isotropic Eliashberg theory in r²SCAN gives Nb5NiAl2 (I4/mcm) (spin-orbit: if heavy) a r2SCAN-based isotropic Migdal–Eliashberg critical temperature corrected for spin-orbit interaction where applicable of 1.4 K.